Calculated properties

crystal, symmetry, functional, result
trigonal Al2Pt3Ti, P-3m1, DFT-r2SCAN, plasma frequency 4.02 eV; rms Fermi velocity 4.15 ×10⁵ m/s; resistivity times mean free path 13.8 ×10⁻¹⁶ Ω m²; lowest plasma frequency 3.13 eV; highest plasma frequency 4.39 eV; resistivity times mean free path along best axis 12.0 ×10⁻¹⁶ Ω m²
tetragonal ordered Ta0.5Nb2.5W, I4/mmm, DFT-r2SCAN, plasma frequency 7.54 eV; rms Fermi velocity 5.95 ×10⁵ m/s; resistivity times mean free path 5.63 ×10⁻¹⁶ Ω m²; lowest plasma frequency 6.88 eV; highest plasma frequency 7.85 eV; resistivity times mean free path along best axis 5.12 ×10⁻¹⁶ Ω m²
ScZr2NbZn8, R3m, DFT-r2SCAN, plasma frequency 2.51 eV; rms Fermi velocity 3.17 ×10⁵ m/s; resistivity times mean free path 27.0 ×10⁻¹⁶ Ω m²; lowest plasma frequency 2.43 eV; highest plasma frequency 2.55 eV; resistivity times mean free path along best axis 24.3 ×10⁻¹⁶ Ω m²
orthorhombic Ag14GeZn, Amm2, DFT-r2SCAN, plasma frequency 6.15 eV; rms Fermi velocity 9.21 ×10⁵ m/s; resistivity times mean free path 13.1 ×10⁻¹⁶ Ω m²; lowest plasma frequency 5.76 eV; highest plasma frequency 6.47 eV; resistivity times mean free path along best axis 11.6 ×10⁻¹⁶ Ω m²
cubic AlAu2Ti, Fm-3m, DFT-r2SCAN, plasma frequency 4.66 eV; rms Fermi velocity 5.72 ×10⁵ m/s; resistivity times mean free path 13.4 ×10⁻¹⁶ Ω m²
Ba2In7Ga, P-4m2, DFT-r2SCAN, plasma frequency 3.76 eV; rms Fermi velocity 7.50 ×10⁵ m/s; resistivity times mean free path 28.5 ×10⁻¹⁶ Ω m²; lowest plasma frequency 2.67 eV; highest plasma frequency 4.20 eV; resistivity times mean free path along best axis 23.5 ×10⁻¹⁶ Ω m²
hexagonal Ag4PdSr, P-6m2, DFT-r2SCAN, plasma frequency 5.57 eV; rms Fermi velocity 9.10 ×10⁵ m/s; resistivity times mean free path 15.3 ×10⁻¹⁶ Ω m²; lowest plasma frequency 5.46 eV; highest plasma frequency 5.80 eV; resistivity times mean free path along best axis 13.5 ×10⁻¹⁶ Ω m²
Co8Ge, I4/mmm, DFT-r2SCAN, plasma frequency 5.10 eV; rms Fermi velocity 4.25 ×10⁵ m/s; resistivity times mean free path 11.0 ×10⁻¹⁶ Ω m²; lowest plasma frequency 4.75 eV; highest plasma frequency 5.73 eV; resistivity times mean free path along best axis 7.39 ×10⁻¹⁶ Ω m²
cubic CoGeNiTi, F-43m, DFT-r2SCAN, plasma frequency 1.22 eV; rms Fermi velocity 1.30 ×10⁵ m/s; resistivity times mean free path 53.8 ×10⁻¹⁶ Ω m²
tetragonal GdInPt2Si, P4/nmm, DFT-r2SCAN, plasma frequency 4.56 eV; rms Fermi velocity 5.21 ×10⁵ m/s; resistivity times mean free path 13.0 ×10⁻¹⁶ Ω m²; lowest plasma frequency 3.82 eV; highest plasma frequency 4.89 eV; resistivity times mean free path along best axis 11.2 ×10⁻¹⁶ Ω m²
orthorhombic Al3HfSc2, Imma, DFT-r2SCAN, plasma frequency 3.80 eV; rms Fermi velocity 3.99 ×10⁵ m/s; resistivity times mean free path 14.9 ×10⁻¹⁶ Ω m²; lowest plasma frequency 3.29 eV; highest plasma frequency 4.04 eV; resistivity times mean free path along best axis 12.9 ×10⁻¹⁶ Ω m²
trigonal Nb3V4W2, P-3m1, DFT-r2SCAN, plasma frequency 4.75 eV; rms Fermi velocity 3.36 ×10⁵ m/s; resistivity times mean free path 8.22 ×10⁻¹⁶ Ω m²; lowest plasma frequency 4.61 eV; highest plasma frequency 4.82 eV; resistivity times mean free path along best axis 7.70 ×10⁻¹⁶ Ω m²
orthorhombic Cu5TiZn6, Immm, DFT-r2SCAN, plasma frequency 3.56 eV; rms Fermi velocity 4.58 ×10⁵ m/s; resistivity times mean free path 18.9 ×10⁻¹⁶ Ω m²; lowest plasma frequency 2.55 eV; highest plasma frequency 4.92 eV; resistivity times mean free path along best axis 10.3 ×10⁻¹⁶ Ω m²
cubic PtSnTa6, Pm-3, DFT-r2SCAN, plasma frequency 2.94 eV; rms Fermi velocity 2.18 ×10⁵ m/s; resistivity times mean free path 14.5 ×10⁻¹⁶ Ω m²; spin polarisation of current -12 %
cubic GaIrRhTi, F-43m, DFT-r2SCAN, plasma frequency 3.06 eV; rms Fermi velocity 3.46 ×10⁵ m/s; resistivity times mean free path 18.8 ×10⁻¹⁶ Ω m²; spin polarisation of current 61 %
Rb4OCl, C2/c, r²SCAN+rVV10, plasma frequency 1.47 eV; rms Fermi velocity 3.78 ×10⁵ m/s; resistivity times mean free path 90.9 ×10⁻¹⁶ Ω m²; lowest plasma frequency 0.87 eV; highest plasma frequency 1.73 eV; resistivity times mean free path along best axis 62.2 ×10⁻¹⁶ Ω m²